Computed values

Formula, Symmetry, Theory, Result
wurtzite GaSb, P63mc, PET-OMat-S+D3(BJ) (machine-learned potential), cell volume 115.3 Å³; number of atoms in the cell 4
PbHgS₂, "C2/m, #12", WC, cell volume 369.6 Å³; number of atoms in the cell 16
PtPdSi₂, "Cc, #9", MACE-MPA-0 (machine-learned potential), cell volume (Z = 8) 478.5 Å³; volume per atom 14.95 Å³
KCaCl₃, "Pm3̄m, #221", GGA-PBE, cell volume (Z = 1) 157.5 Å³
Sr2Al2O5, Pbca, r2SCAN meta-GGA, cell volume (Z = 8) 983.5 Å³; volume per atom 13.66 Å³
NaAgBr₂, "P3m1, #156", GGA-PBE, cell volume (Z = 3) 313.8 Å³
TiV₂CrN₄, "P2/m, #10", MACE-MPA-0 (machine-learned potential), cell volume (Z = 1) 69.36 Å³
MoSeTe, P-1, rev-vdW-DF2, cell volume (Z = 2) 141.1 Å³; volume per atom 23.52 Å³